Simulation summary

We ran PBEsol+DMFT on ScTiP2 [R-3m] (at 20 GPa) and found that its γel is 4.904 mJ/(mol K²).
When intermetallic Y4MgIr [F-43m] is calculated with r2SCAN meta-GGA, the distance to the convex hull is 1 meV atom⁻¹, the cohesive energy Ec is 4.66 eV atom⁻¹, the DOS at the Fermi level is 1.02 per eV per atom, the unenhanced Sommerfeld coefficient γ is 14.34 mJ/(mol K²), the theoretical density is 5.79 g/cm3 and the formation energy with SOC is -0.439 eV atom⁻¹.
When magnesium cyanamide (MgCN2) [R-3m] is calculated with r2SCAN, harmonic, at constant volume, the constant-volume heat capacity at 298 K (r2SCAN, harmonic approximation) is 63.6 J/(mol K).
When Ba3Zn4Si2 [C2/m] is calculated with r2SCAN meta-GGA, the distance to the convex hull is 30 meV atom⁻¹, the cohesive energy Ec is 2.74 eV atom⁻¹, the DOS at the Fermi level is 0.49 per eV per atom, the unenhanced Sommerfeld coefficient γ is 10.44 mJ/(mol K²) and the theoretical density is 4.91 g/cm3.
When intermetallic Ag2AuBi [Cmcm] is calculated with r2SCAN meta-GGA, the distance to the convex hull is 124 meV atom⁻¹, the cohesive energy Ec is 2.79 eV atom⁻¹, the DOS at the Fermi level is 0.28 per eV per atom, the unenhanced Sommerfeld coefficient γ is 2.64 mJ/(mol K²), the theoretical density is 12.27 g/cm3 and the formation energy with SOC is 0.101 eV atom⁻¹.
When Sr2BiNiO6 (strontium bismuth nickel oxide) [I4/m] is calculated with r2SCAN+U, the S_vib at 50 K is 18 J/(mol K), the S_vib at 100 K is 66 J/(mol K), the S_vib at 200 K is 163 J/(mol K), the S_vib at 298 K is 240 J/(mol K), the S_vib at 600 K is 397 J/(mol K) and the S_vib at 1000 K is 520 J/(mol K).
When SrAuO2 (strontium gold oxide) [P4/mmm] is calculated with DFT (PBEsol), the lowest optical-branch frequency at the BZ center (negative for an imaginary mode) is 47.23 cm^-1, the directionally averaged linear coefficient of thermal expansion (CTE) at room temperature is 19.79 ×10⁻⁶ K⁻¹, the linear thermal expansion coefficient perpendicular to the c axis at room temperature is 8.091 ×10⁻⁶ K⁻¹, the linear expansion coefficient α∥c at room temperature is 43.19 ×10⁻⁶ K⁻¹, the Grüneisen γ(300 K) is 2.255 and the constant-pressure heat capacity at room temperature is 95.20 J/(mol K).
We ran r2SCAN meta-GGA on NaIrIn3 [Cmmm] and found that its distance to the convex hull is 22 meV atom⁻¹, its cohesive energy Ec is 3.33 eV atom⁻¹, its DOS at the Fermi level is 0.37 per eV per atom, its unenhanced Sommerfeld coefficient γ is 4.30 mJ/(mol K²), its theoretical density is 8.28 g/cm3 and its formation energy with SOC is -0.241 eV atom⁻¹.
We ran r2SCAN meta-GGA on CrVS3 (chromium vanadium sulfide) [P2_1/m] and found that its constant-volume heat capacity at 50 K is 14.0 J/(mol K), its constant-volume heat capacity at 100 K is 50.5 J/(mol K), its constant-volume heat capacity at 200 K is 94.5 J/(mol K), its constant-volume heat capacity at 298 K is 109.5 J/(mol K), its constant-volume heat capacity at 600 K is 120.5 J/(mol K) and its constant-volume heat capacity at 1000 K is 123.0 J/(mol K).
When intermetallic FeCo2 [Cmmm] is calculated with r2SCAN meta-GGA, the distance to the convex hull is 44 meV atom⁻¹, the cohesive energy Ec is 4.81 eV atom⁻¹, the DOS at the Fermi level is 0.68 per eV per atom, the unenhanced Sommerfeld coefficient γ is 4.80 mJ/(mol K²) and the theoretical density is 8.54 g/cm3.
When intermetallic Pu2TcAu [P4/mmm] is calculated with r2SCAN meta-GGA, the distance to the convex hull is 39 meV atom⁻¹, the cohesive energy Ec is 4.34 eV atom⁻¹, the DOS at the Fermi level is 1.27 per eV per atom, the unenhanced Sommerfeld coefficient γ is 11.96 mJ/(mol K²), the theoretical density is 15.14 g/cm3 and the formation energy with SOC is -0.300 eV atom⁻¹.
We ran r2SCAN, harmonic on RbSbTeO6 [Imma] (element: Rb) and found that its r2SCAN first phonon gap ω_top/ω_bottom (no gap = 1) is 1.21, its zero-point vibrational energy (ZPVE) from the r2SCAN meta-GGA is 68.5 meV atom⁻¹, its phonon entropy at 298 K calculated with r2SCAN is 195.3 J/(mol K), its Rb phonon band center from r2SCAN is 59 cm^-1 and its average force constant of the Rb atoms from the r2SCAN meta-GGA is 20 N/m.
When chalcopyrite copper gallium diselenide (CuGaSe2) is calculated with r2SCAN meta-GGA, the S_vib at 50 K is 18.4 J/(mol K), the S_vib at 100 K is 52.8 J/(mol K), the S_vib at 200 K is 107.2 J/(mol K), the S_vib at 298 K is 144.0 J/(mol K), the S_vib at 600 K is 211.6 J/(mol K) and the S_vib at 1000 K is 262.4 J/(mol K).
We ran PBEsol+DMFT on Zr2V2CN3 [Cmmm] (with the lattice vectors of Ti2V2CN3) and found that its γel is 13.672 mJ/(mol K²).
When Co4Ga [P-1] is calculated with r2SCAN meta-GGA, the distance to the convex hull is 52 meV atom⁻¹, the cohesive energy Ec is 4.37 eV atom⁻¹, the DOS at the Fermi level is 0.69 per eV per atom, the unenhanced Sommerfeld coefficient γ is 8.20 mJ/(mol K²) and the theoretical density is 8.90 g/cm3.
When La3Y13O24 (lanthanum yttrium oxide) [C2] is calculated with r2SCAN meta-GGA, the S_vib at 50 K is 44 J/(mol K), the S_vib at 100 K is 188 J/(mol K), the S_vib at 200 K is 536 J/(mol K), the S_vib at 298 K is 836 J/(mol K), the S_vib at 600 K is 1460 J/(mol K) and the S_vib at 1000 K is 1952 J/(mol K).
When CrWB8 (chromium tungsten boride) [Pmmm] is calculated with PBEsol+DMFT, the γel is 3.01 mJ/(mol K²).
When AgBrF [C2/c] is calculated with r2SCAN meta-GGA, the distance to the convex hull is 20 meV atom⁻¹, the cohesive energy Ec is 2.50 eV atom⁻¹, the DOS at the Fermi level is 0.32 per eV per atom, the unenhanced Sommerfeld coefficient γ is 2.22 mJ/(mol K²) and the theoretical density is 5.21 g/cm3.
When Ca3MoO6 (calcium molybdenum oxide) [P2_1/c] is calculated with r2SCAN, quasi-harmonic to first order, at constant pressure, with the electrons' part, if any, the heat capacity at constant pressure at room temperature (r2SCAN) is 200 J/(mol K).
When Sn0.5Si0.3Ge0.2O2 glass is calculated with r2SCAN+rVV10 (remark: a learned potential made the glass), the S_vib at room temperature is 2.16 k_B per atom and the phonon zero-point energy is 81.2 meV atom⁻¹.
When Sc3ZrB8 (scandium zirconium boride) [P6/mmm] is calculated with r2SCAN, quasi-harmonic to first order, at constant pressure, with the electrons' part, if any, the heat capacity at constant pressure at room temperature (r2SCAN) is 198 J/(mol K).
We ran r2SCAN meta-GGA on intermetallic La5Ga3 [I4/mcm] and found that its distance to the convex hull is 27 meV atom⁻¹, its cohesive energy Ec is 4.05 eV atom⁻¹, its DOS at the Fermi level is 0.82 per eV per atom, its unenhanced Sommerfeld coefficient γ is 15.44 mJ/(mol K²) and its theoretical density is 6.31 g/cm3.
We ran r2SCAN meta-GGA on YNi5Sb3 (yttrium nickel antimonide) [Cmcm] and found that its distance to the convex hull is 79 meV atom⁻¹, its cohesive energy Ec is 4.26 eV atom⁻¹, its DOS at the Fermi level is 0.57 per eV per atom, its unenhanced Sommerfeld coefficient γ is 11.97 mJ/(mol K²), its theoretical density is 8.27 g/cm3 and its formation energy with SOC is -0.361 eV atom⁻¹.
We ran r2SCAN meta-GGA on Rh2TiSn [I4/mmm] and found that its distance to the convex hull is 0.0 meV atom⁻¹, its cohesive energy Ec is 5.49 eV atom⁻¹, its DOS at the Fermi level is 0.38 per eV per atom, its unenhanced Sommerfeld coefficient γ is 3.60 mJ/(mol K²), its theoretical density is 9.96 g/cm3 and its formation energy with SOC is -0.780 eV atom⁻¹.
We ran PBEsol+DMFT on intermetallic HfTiInAl [P4mm] and found that its γel is 10.408 mJ/(mol K²).
When amorphous Hf31Si25Al22Y22 oxide is calculated with r2SCAN+rVV10 (remark: a learned potential made the glass), the S_vib at room temperature is 2.10 k_B per atom and the phonon zero-point energy is 80.5 meV atom⁻¹.
We ran PBEsol+DMFT on a (001) thin film of intermetallic Rh3Ni4 (film thickness ~12 Å, {100}-oriented with respect to the parent cubic axes, Ru in place of the outermost Rh) and found that its γel is 55.293 mJ/(mol K²).
When SrZnNiF6 (strontium zinc nickel fluoride) [P-31c] is calculated with r2SCAN+U, the constant-volume heat capacity at 50 K is 42.3 J/(mol K), the constant-volume heat capacity at 100 K is 99.9 J/(mol K), the constant-volume heat capacity at 200 K is 169.2 J/(mol K), the constant-volume heat capacity at 298 K is 195.3 J/(mol K), the constant-volume heat capacity at 600 K is 216.9 J/(mol K) and the constant-volume heat capacity at 1000 K is 221.4 J/(mol K).
We ran r2SCAN meta-GGA on CaMg2P2 (calcium magnesium phosphide) [P-3m1] and found that its S_vib at 50 K is 5.0 J/(mol K), its S_vib at 100 K is 28.5 J/(mol K), its S_vib at 200 K is 83.0 J/(mol K), its S_vib at 298 K is 125.0 J/(mol K), its S_vib at 600 K is 207.0 J/(mol K) and its S_vib at 1000 K is 269.5 J/(mol K).
We ran r2SCAN meta-GGA on intermetallic Ca2Au4In3 [Cmce] and found that its distance to the convex hull is 44 meV atom⁻¹, its cohesive energy Ec is 3.38 eV atom⁻¹, its DOS at the Fermi level is 0.39 per eV per atom, its unenhanced Sommerfeld coefficient γ is 8.19 mJ/(mol K²), its theoretical density is 9.92 g/cm3 and its formation energy with SOC is -0.601 eV atom⁻¹.
We ran r2SCAN meta-GGA on Ba3(BO3)P [P63/mmc] and found that its constant-volume heat capacity at 50 K is 57.6 J/(mol K), its constant-volume heat capacity at 100 K is 105.6 J/(mol K), its constant-volume heat capacity at 200 K is 141.6 J/(mol K), its constant-volume heat capacity at 298 K is 158.4 J/(mol K), its constant-volume heat capacity at 600 K is 182.4 J/(mol K) and its constant-volume heat capacity at 1000 K is 192.8 J/(mol K).
We ran r2SCAN meta-GGA on intermetallic NbRhAu [I4mm] and found that its distance to the convex hull is 0.0 meV atom⁻¹, its cohesive energy Ec is 5.45 eV atom⁻¹, its DOS at the Fermi level is 0.58 per eV per atom, its unenhanced Sommerfeld coefficient γ is 4.11 mJ/(mol K²), its theoretical density is 13.26 g/cm3 and its formation energy with SOC is -0.376 eV atom⁻¹.